[DFT (PBE)] Mn2Cd3Ga7 (space group C2/m, #12): volume of the conventional unit cell (24 atoms) = 461.3 Å³
[r2SCAN meta-GGA] Ti2Ta2C3 (space group C2/m, #12): unit cell volume = 168.6 Å³, number of atoms in the cell = 14
[SevenNet-0 (machine-learned potential)] In4GaAs2Bi3 (space group I-4m2, #119): unit cell volume (20 atoms) = 681.8 Å³
[DFT (PBE)] MnOsAl4 (space group P4/mmm, #123): unit cell volume (6 atoms) = 101.5 Å³, volume per atom = 16.91 Å³
[r2SCAN meta-GGA] Nb4W2Mo3 (space group P-3m1, #164): cell volume = 149.7 Å³, number of atoms in the cell = 9
[DFT-LDA] Ag3Cu2NiIn2 (space group R3m, #160): volume of the unit cell (hexagonal axes) = 365.3 Å³, number of formula units Z = 3
[MACE-MPA-0 (machine-learned potential)] ordered Mg0.5Cd0.5SnO3 (space group R3, #146): conventional cell volume (hexagonal axes) = 375.3 Å³, number of atoms in the cell = 30
[HSE06 hybrid DFT] CsRbO2Cl (space group Cm, #8): volume of the conventional unit cell (Z = 2) = 299.8 Å³
[r2SCAN meta-GGA] Mn3BSb (space group Pm-3m, #221): unit-cell volume = 74.10 Å³, number of atoms in the cell = 5
[PET-OMat-S (machine-learned potential)] MgLa2NiIn (space group P4/mmm, #123): volume of the unit cell = 141.4 Å³, number of formula units Z = 1, volume per atom = 28.28 Å³
[r2SCAN+rVV10] Tl2HfS3 (space group P21/m, #11): unit cell volume = 301.0 Å³, number of atoms in the cell = 12
[MACE-MPA-0 (machine-learned potential)] SnSiO4 (space group C2, #5): cell volume = 445.4 Å³, number of formula units Z = 4, volume per atom = 18.56 Å³
[DFT (PBE)] LiRhSeS (space group P3m1): volume of the unit cell = 68.64 Å³, number of atoms in the cell = 4
[SevenNet-l3i5 (machine-learned potential)] CoMnB2 (space group Amm2, #38): unit cell volume (8 atoms) = 62.97 Å³
[r2SCAN meta-GGA] NbPtGe (space group Pnma, #62): unit cell volume (12 atoms) = 192.4 Å³
[DFT-LDA] zirconium(IV) selenide (space group I41/amd, #141): cell volume V = 296.5 Å³, number of atoms in the cell = 12
[DFT (PBE)] GaAl4As3Sb2 (space group R3m, #160): unit cell volume (hexagonal axes) = 782.9 Å³, number of formula units Z = 3, volume per atom = 26.10 Å³
[DFT (PBEsol)] Al4ZrGeS10 (space group Amm2, #38): cell volume = 656.1 Å³, number of atoms in the cell = 32, volume per atom = 20.50 Å³
[r2SCAN meta-GGA] ordered InCl0.4Br0.6 (space group C2/m, #12): unit cell volume = 692.7 Å³, number of atoms in the cell = 20
[DFT (PBEsol)] zinc blende Sn0.5Ge0.5: volume of the unit cell (8 atoms) = 228.0 Å³
[SG4] Pd2Cd3 (space group P-3m1, #164): volume of the conventional unit cell (Z = 1) = 96.32 Å³
[PET-OMAD-S (machine-learned potential)] CaCuP (space group P63/mmc, #194): cell volume (6 atoms) = 106.9 Å³, volume per atom = 17.82 Å³
[revPBE] PdNi3Ge2Si2 (space group Pm): cell volume V = 112.2 Å³, number of formula units Z = 1, volume per atom = 14.03 Å³
[RPBE] face-centered cubic aluminium: cell volume (4 atoms) = 65.52 Å³, volume per atom = 16.38 Å³
[PET-OMat-S (machine-learned potential)] Zr3RuCd2 (space group P4/mmm, #123): unit-cell volume (Z = 1) = 123.1 Å³
[DFT (PBEsol)] V2CO (space group R3m, #160): unit cell volume (hexagonal axes, 12 atoms) = 106.5 Å³
[r2SCAN meta-GGA] Mn4O5 (space group P21/m, #11): volume of the conventional unit cell = 202.0 Å³, number of formula units Z = 2, volume per atom = 11.22 Å³
[r2SCAN meta-GGA] Sc3SnO (space group P4/mbm, #127): conventional cell volume = 176.6 Å³, number of atoms in the cell = 10
[r2SCAN meta-GGA] Li4Au2CdAl (space group P-4m2): cell volume (8 atoms) = 125.9 Å³
[r2SCAN meta-GGA] AlTaN2 (space group P63/mmc, #194): volume of the unit cell (Z = 2) = 75.28 Å³
[vdW-DF-cx] bcc molybdenum: volume of the conventional unit cell (2 atoms) = 30.82 Å³
[r2SCAN+rVV10] TaTiSi (space group I4/mmm, #139): unit cell volume (12 atoms) = 185.3 Å³